First-principles data

* ZnSiSb2 in I-42d, (101) surface: r²SCAN+rVV10 (remark: may be polar) surface energy 0.85 J/m2